Simulation summary

Formula	Space group	Theory	Result
Zr₂FeSrCs₂F₁₄	#38	r2SCAN+U	volume of the conventional unit cell 681.6 Å³; number of atoms in the cell 40
NbTaLu₂Se₈	#5	DFT (r2SCAN)	volume of the conventional unit cell (24 atoms) 581.1 Å³
layered perovskite MgK₂F₄	-	PBE+U	volume of the conventional unit cell (Z = 2) 216.3 Å³; volume per atom 15.45 Å³
Be₅C₂N₆	#21	hybrid DFT (HSE06)	volume of the conventional unit cell 158.9 Å³; number of formula units Z 2; volume per atom 6.110 Å³
alpha-manganese sulfate	-	hybrid DFT (HSE06)	volume of the conventional unit cell 295.7 Å³; number of formula units Z 4
AlTc₂	#139	DFT (r2SCAN)	volume of the conventional unit cell 83.46 Å³; number of formula units Z 2
Sn₂Co₂Ni	#156	DFT (PBE)	volume of the conventional unit cell 79.09 Å³; number of formula units Z 1
Sn4Te3Se	Pm-3m	r2SCAN+rVV10	volume of the conventional unit cell 244.5 Å³; number of formula units Z 1
C10H10O4S2	P-1	HSE06+D3	volume of the conventional unit cell 260.7 Å³; number of formula units Z 1
infinite-layer NiLaO₂	-	hybrid DFT (HSE06)	volume of the conventional unit cell (Z = 1) 52.63 Å³
Pd₅Zr₃	#123	PET-OMAD-S (machine-learned potential)	volume of the conventional unit cell 137.0 Å³; number of formula units Z 1; volume per atom 17.12 Å³
Be₃HgS₂Te₂	#160	r2SCAN+rVV10	volume of the conventional unit cell (hexagonal axes) 509.4 Å³; number of atoms in the cell 24; volume per atom 21.22 Å³